DFT results

rhombohedral ThCe₃K₄S₈ (R3̄m, #166) was studied in r²SCAN+rVV10, where its hull distance equals 19 meV atom⁻¹, its E_coh per atom equals 5.07 eV/atom, its N(E_F) equals 0.61 per eV per atom, its bare Sommerfeld coefficient equals 22.9 mJ/(mol K²), its D_calc equals 3.99 g/cm^3 and its energy of formation including the spin-orbit interaction equals -2.090 eV/atom.
cubic Pd₄Ca₃Si₄ (I4̄3m, #217) was studied in r2SCAN, where its hull distance equals 89 meV atom⁻¹, its E_coh per atom equals 4.50 eV/atom, its N(E_F) equals 0.44 per eV per atom, its bare Sommerfeld coefficient equals 11.3 mJ/(mol K²) and its D_calc equals 5.11 g/cm^3.
Within r2SCAN, Mg3Pd7As4 (C2/m) is found to have a hull distance of 43 meV atom⁻¹, an E_coh per atom of 3.76 eV/atom, a N(E_F) of 0.36 per eV per atom, a bare Sommerfeld coefficient of 11.9 mJ/(mol K²) and a D_calc of 7.97 g/cm^3.
tetragonal Al₂KRbSi₂ (P4mm, #99) was studied in r2SCAN, where its hull distance equals 2 meV atom⁻¹, its E_coh per atom equals 3.15 eV/atom, its N(E_F) equals 0.15 per eV per atom, its bare Sommerfeld coefficient equals 2.10 mJ/(mol K²) and its D_calc equals 2.48 g/cm^3.
Within r2SCAN, orthorhombic AlGaCr₄ (Cmmm, #65) is found to have a hull distance of 23 meV atom⁻¹, an E_coh per atom of 3.50 eV/atom, a N(E_F) of 0.18 per eV per atom, a bare Sommerfeld coefficient of 2.52 mJ/(mol K²) and a D_calc of 6.28 g/cm^3.
orthorhombic Cu₃ZrHf (Cmcm, #63) was studied in r2SCAN, where its hull distance equals 61 meV atom⁻¹, its E_coh per atom equals 4.87 eV/atom, its N(E_F) equals 0.65 per eV per atom, its bare Sommerfeld coefficient equals 7.65 mJ/(mol K²), its D_calc equals 9.61 g/cm^3 and its energy of formation including the spin-orbit interaction equals -0.127 eV/atom.
Within r2SCAN, orthorhombic Ni₂Sc₃Ge₃ (Cmcm, #63) is found to have a hull distance of 4 meV atom⁻¹, an E_coh per atom of 4.99 eV/atom, a N(E_F) of 0.34 per eV per atom, a bare Sommerfeld coefficient of 6.40 mJ/(mol K²) and a D_calc of 5.95 g/cm^3.
Within r2SCAN, hexagonal ZrMg₁₄Y (P6̄m2, #187) is found to have a hull distance of 65 meV atom⁻¹, an E_coh per atom of 2.07 eV/atom, a N(E_F) of 0.58 per eV per atom, a bare Sommerfeld coefficient of 21.9 mJ/(mol K²) and a D_calc of 2.31 g/cm^3.
orthorhombic Rh₆Sr₃As₅ (Pmmn, #59) was studied in r2SCAN, where its hull distance equals 21 meV atom⁻¹, its E_coh per atom equals 4.59 eV/atom, its N(E_F) equals 0.41 per eV per atom, its bare Sommerfeld coefficient equals 13.6 mJ/(mol K²) and its D_calc equals 7.82 g/cm^3.
Within r2SCAN, trigonal Al₂Au₂AgCa (P3̄m1, #164) is found to have a hull distance of 30 meV atom⁻¹, an E_coh per atom of 3.71 eV/atom, a N(E_F) of 0.34 per eV per atom, a bare Sommerfeld coefficient of 4.80 mJ/(mol K²), a D_calc of 8.36 g/cm^3 and an energy of formation including the spin-orbit interaction of -0.565 eV/atom.
Within r2SCAN, orthorhombic FeTaP (Pnma, #62) is found to have a hull distance of 0.0 meV atom⁻¹, an E_coh per atom of 6.07 eV/atom, a N(E_F) of 0.23 per eV per atom, a bare Sommerfeld coefficient of 1.65 mJ/(mol K²), a D_calc of 11.92 g/cm^3 and an energy of formation including the spin-orbit interaction of -0.731 eV/atom.
orthorhombic Zn₈Ag₃Ca₃ (Immm, #71) was studied in r2SCAN, where its hull distance equals 12 meV atom⁻¹, its E_coh per atom equals 2.16 eV/atom, its N(E_F) equals 0.39 per eV per atom, its bare Sommerfeld coefficient equals 12.9 mJ/(mol K²) and its D_calc equals 6.08 g/cm^3.
Within r2SCAN, NbMnAs2 (Pnma) is found to have a hull distance of 62 meV atom⁻¹, an E_coh per atom of 4.41 eV/atom, a N(E_F) of 0.26 per eV per atom, a bare Sommerfeld coefficient of 2.44 mJ/(mol K²) and a D_calc of 7.41 g/cm^3.
Within r2SCAN, trigonal NiCoAs₂ (P3̄m1, #164) is found to have a hull distance of 43 meV atom⁻¹, an E_coh per atom of 4.00 eV/atom, a N(E_F) of 0.57 per eV per atom, a bare Sommerfeld coefficient of 5.44 mJ/(mol K²) and a D_calc of 8.06 g/cm^3.
orthorhombic IrLa (Pnma, #62) was studied in r2SCAN, where its hull distance equals 81 meV atom⁻¹, its E_coh per atom equals 6.25 eV/atom, its N(E_F) equals 0.29 per eV per atom, its bare Sommerfeld coefficient equals 1.36 mJ/(mol K²), its D_calc equals 11.45 g/cm^3 and its energy of formation including the spin-orbit interaction equals -0.683 eV/atom.
Sc2ZnGe2 (P4/mbm) was studied in r2SCAN, where its hull distance equals 19 meV atom⁻¹, its E_coh per atom equals 4.17 eV/atom, its N(E_F) equals 0.33 per eV per atom, its bare Sommerfeld coefficient equals 3.95 mJ/(mol K²) and its D_calc equals 5.51 g/cm^3.